| Crystal | Symmetry | Functional | Remark | Result |
|---|---|---|---|---|
| ScZrPt6 | P63/mmc | r2SCAN meta-GGA | - | magnetic moment per formula unit 0.00 μB |
| Ga3Co | P4_2/mnm | RPBE | - | magnetic moment 0.00 μB/formula unit |
| V2Ga3Y3O12 | Ia-3d | r2SCAN meta-GGA | the magnetic order is undecided | magnetic moment 4.0 μB per formula unit |
| Al2CoFe | I4/mmm | r2SCAN meta-GGA | - | net magnetic moment 0.00 μB per formula unit |